Calculated properties

We ran r2SCAN+D4 on AlSbI5 (C2) and found that its formation energy is -0.55 eV/atom.

When NiB (Cmcm) (under biaxial strain of +3% in the (001) plane) is calculated with PBEsol, the phonon-limited resistivity at 300 K is 11.3 μΩ cm. In the lab, unstrained NiB (Cmcm) shows a resistivity of 50 μΩ cm (298 K).